SevenNet-l3i5 (machine-learned potential) gives monoclinic RuMnLaP$_{2}$ (C2) a unit cell volume of 515.8 Å³ and a number of formula units Z of 6.
PET-OMat-S (machine-learned potential) gives rhombohedral ordered Ca$_{2}$AsCl$_{0.2}$Br$_{0.8}$ (R$\bar{3}$m) a unit cell volume (hexagonal axes) of 1716 Å³ and a number of atoms in the cell of 60.
SevenNet-l3i5 (machine-learned potential) predicts that orthorhombic MoHf$_{2}$CN$_{2}$ (Imm2) has a unit cell volume of 139.4 Å³ and a number of formula units Z of 2.
r2SCAN meta-GGA predicts that tetragonal MgThC (P4/nmm) has a unit cell volume (Z = 2) of 122.3 Å³.
SevenNet-0 (machine-learned potential) predicts that orthorhombic InBaP (Pnma) has a unit cell volume (Z = 4) of 379.0 Å³.
r2SCAN meta-GGA predicts that Ba4Nb4O11 (Cmmm) has a unit cell volume of 552.1 Å³ and a number of formula units Z of 2.
GGA-PBEsol gives rhombohedral LaSrPS (R3m) a unit cell volume (hexagonal axes, Z = 3) of 323.8 Å³ and a volume per atom of 26.99 Å³.
GGA-PBEsol predicts that orthorhombic GeSi$_{3}$O$_{8}$ (Cmmm) has a unit cell volume of 197.7 Å³ and a number of formula units Z of 2.
r2SCAN-L gives SnSe3 (P4/nmm) (remark: doubtful: it relaxed to a cell whose proportions differ from the given one's by over 8%) a unit cell volume of 211.6 Å³, a number of formula units Z of 2 and a volume per atom of 26.45 Å³.
r2SCAN meta-GGA predicts that PbS2 (Pnnm) has a unit cell volume of 168.9 Å³, a number of atoms in the cell of 6 and a volume per atom of 28.15 Å³.
HISS predicts that rhombohedral CuMgBa$_{2}$ (R3m) has a unit cell volume (hexagonal axes, Z = 3) of 522.8 Å³.
GGA-PBE gives tetragonal NiCoFe$_{2}$ (I$\bar{4}$m2) a unit cell volume of 91.51 Å³ and a number of formula units Z of 2.
PET-OMat-S (machine-learned potential) predicts that monoclinic Cd$_{7}$SSe$_{3}$Te$_{3}$ (Cm) has a unit cell volume (Z = 2) of 722.8 Å³.
r2SCAN meta-GGA gives hexagonal FeRe$_{3}$B$_{4}$ (P$\bar{6}$m2) a unit cell volume of 82.08 Å³ and a number of formula units Z of 1.
GGA-PBEsol gives trigonal SnB$_{2}$O$_{3}$F$_{2}$ (P31m) a unit cell volume of 83.05 Å³ and a number of formula units Z of 1.
r2SCAN+U gives monoclinic Fe$_{4}$CdLa$_{3}$O$_{12}$ (Pm) a unit cell volume (20 atoms) of 236.8 Å³.
GFN1-xTB (tight binding) predicts that trigonal CSi$_{2}$ (P3m1) has a unit cell volume (6 atoms) of 86.00 Å³ and a volume per atom of 14.33 Å³.
r2SCAN+rVV10 predicts that Cs5Rb3Br8 (R-3m) has a unit cell volume (hexagonal axes) of 2133 Å³ and a number of atoms in the cell of 48.
r2SCAN+U gives tetragonal ZrNiMgO$_{4}$ (P4/nmm) a unit cell volume (14 atoms) of 150.1 Å³ and a volume per atom of 10.72 Å³.
SCAN gives ZrSc5N6 (C2/m) a unit cell volume of 275.2 Å³ and a number of formula units Z of 2.
PET-MAD-S 1.6 (machine-learned potential) gives InGaO3 (R3c) a unit cell volume (hexagonal axes) of 329.7 Å³ and a number of atoms in the cell of 30.
DFT-LDA predicts that GaAlPSb (Pmm2) has a unit cell volume (4 atoms) of 95.15 Å³.
r2SCAN meta-GGA gives cubic Sr$_{2}$BaO (Fd$\bar{3}$m) a unit cell volume of 1388 Å³ and a number of atoms in the cell of 32.
optB86b-vdW predicts that 2H-WSe$_{2}$ has a unit cell volume of 125.9 Å³, a number of formula units Z of 2 and a volume per atom of 20.99 Å³.
SevenNet-l3i5 (machine-learned potential) gives cubic Zn$_{3}$CdO$_{4}$ (P$\bar{4}$3m) a unit cell volume of 107.7 Å³ and a number of formula units Z of 1.
r2SCAN meta-GGA predicts that tetragonal MoMgO$_{4}$ (P4/nbm) has a unit cell volume of 127.9 Å³ and a number of formula units Z of 2.
PET-OMat-S (machine-learned potential) gives Cu7Co (Pmmm) a unit cell volume (8 atoms) of 93.42 Å³ and a volume per atom of 11.68 Å³.
GGA-PBEsol gives cubic AlMo$_{6}$Ge (Pm$\bar{3}$) a unit cell volume (Z = 1) of 118.3 Å³.
SCAN predicts that cubic RhMoVTa (F$\bar{4}$3m) has a unit cell volume (16 atoms) of 239.4 Å³.
GGA-PBEsol gives 3R-CoAgO$_{2}$ a unit cell volume (hexagonal axes, Z = 3) of 123.8 Å³.
r2SCAN meta-GGA predicts that rhombohedral Sn$_{5}$Ni$_{5}$NbZr$_{4}$ (R3m) has a unit cell volume (hexagonal axes) of 844.2 Å³ and a number of atoms in the cell of 45.
MACE-MPA-0 (machine-learned potential) predicts that monoclinic Al$_{2}$HgCu$_{2}$S$_{5}$ (Cc) has a unit cell volume (Z = 4) of 827.9 Å³ and a volume per atom of 20.70 Å³.